Computed values

In4GeSb2S [I-42m] | PBEsol+D3(BJ) | minimum optical phonon frequency ω_min at the Γ point (imaginary modes negative) 35.43 cm-1
Au2Sc8C3N3 [P-3m1] | r2SCAN | λ_dip (reflectance) 410 nm | reflectance R(λ_dip) 26 %
V/N-terminated diamond(001) | r2SCAN | interfacial energy σ 0.26 J/m2
La2AlSb4 [P-4m2] | r²SCAN+rVV10 | density of states at the Fermi level with spin-orbit coupling 0.26 per eV per atom
Pb4Ge3Sn [Cmm2] | r2SCAN | reflectance at 589 nm 42.03 % | 589 nm refractive index 3.672 | k (589 nm) 1.874 | 193 nm refractive index 0.730 | k (193 nm) 1.927
Pt(111) on Ta3N5(011) (pseudobrookite structure) | r²SCAN+rVV10 (remark: this method failed its lab check) | W_sep 1.79 J/m2 | work of adhesion Wad (at most 2γ_metal) 1.79 J/m2 | contact angle (CA) 98 °
Ta0.62Ba0.15Zr0.13Ge0.1Ox glass | r²SCAN+rVV10 (remark: a learned potential made the glass) | harmonic lattice specific heat CV at 500 K 0.373 J g⁻¹ K⁻¹ | harmonic lattice specific heat CV at 600 K 0.386 J g⁻¹ K⁻¹
PbTlCsS2 [C2/m] | r²SCAN+rVV10 | main component Vzz of the EFG tensor at Cs -7.56 ×10²¹ V/m² | electric field gradient asymmetry η at the cesium nucleus 0.35 | magnitude of e²qQ/h at the Cs site 0.627 MHz | highest ν_NQR(Cs) 0.133 MHz | main component Vzz of the EFG tensor at Tl -37.5 ×10²¹ V/m² | electric field gradient asymmetry η at the thallium nucleus 0.17
Ir2RhNi2 [P-3m1] | r2SCAN | dNN(Ni–Ni) 2.48 Å | distance between the nearest nickel and iridium atoms 2.56 Å | dNN(Rh–Rh) 2.67 Å
Pt2BaBAs [I4mm] | PET-OMat-S (machine-learned potential) | minimum optical phonon frequency ω_min at the Γ point (imaginary modes negative) 23.14 cm-1
WSrBa2O6 [R-3] | r2SCAN | high-frequency dielectric constant 4.10 | vibrational part of the static dielectric constant 24.3 | real part of the refractive index 2.03 | refractive index anisotropy (Δn) 0.012 | reflectance in the transparent region below the gap 0.115 | electronic dipole polarizability 19.2 Å³ per formula unit
perovskite yttrium manganite | r²SCAN+U shifted to the HSE06 gap | refractive index extrapolated to infinite wavelength 2.23 | high-frequency dielectric constant 4.97 | 589 nm refractive index 2.38 | birefringence in the long-wavelength limit 0.128 | birefringence Δn at 589 nm 0.214 | direct absorption onset at α = 1 μm⁻¹ 2.68 eV [lab value: YMnO3 (hexagonal, P63cm): refractive index = 4 (far infrared, 15 to 50 cm-1, far-infrared transmission)]
CaSrCl2Br2 [P-1] | r2SCAN | minimum optical phonon frequency ω_min at the Γ point (imaginary modes negative) 60.87 cm-1 | average high-frequency dielectric constant 2.915 | direction-averaged n(0) 1.707
GaZnCuMg3Y3 [P-6] | r2SCAN | average volume per atom 22.2 A^3/atom
SnAu4Ag2 [Cmmm] | r2SCAN | formation energy per atom 0.02 eV/atom
PaCrNaS4 [Imma] | r2SCAN | density of states at the Fermi level with spin-orbit coupling 0.42 per eV per atom